When NaN3 (R-3m) (at 7.5 GPa) is calculated with LDA, the me* is 1.35 mₑ.

When RbSe2 (I4/mmm) is calculated with PBEsol, the ρλ perpendicular to the c-axis is 35.76 10⁻¹⁶ Ω m² and the c-axis resistivity–mean free path product is 10.61 10⁻¹⁶ Ω m².